MgCuSb (space group Pnma)
functional: r2SCAN meta-GGA
unit cell volume (12 atoms): 234.2 Å³

ZnMgSe₂ (space group R3m, #160)
functional: DFT-LDA
unit cell volume (hexagonal axes, 12 atoms): 280.2 Å³

ScYCSe (space group P6₃mc, #186)
functional: HSE06 hybrid DFT
unit cell volume: 145.6 Å³
number of atoms in the cell: 8
volume per atom: 18.20 Å³

PbGaTlHf₄N₂ (space group Pmn2₁, #31)
functional: r2SCAN meta-GGA
unit cell volume (18 atoms): 318.6 Å³

ZrHf₂Pb₂O₈ (space group C2/m, #12)
functional: r2SCAN meta-GGA
unit cell volume: 411.5 Å³
number of atoms in the cell: 26
volume per atom: 15.83 Å³

Cd₂As₂O₅ (space group P3̄m1, #164)
functional: PBE+D3(BJ)
unit cell volume (Z = 1): 118.4 Å³
volume per atom: 13.16 Å³

MgLiBN₂ (space group I4̄m2, #119)
functional: BLYP
unit cell volume (Z = 2): 134.1 Å³

GdLaO₂ (space group R3̄m, #166)
functional: r2SCAN meta-GGA
unit cell volume (hexagonal axes, Z = 3): 190.9 Å³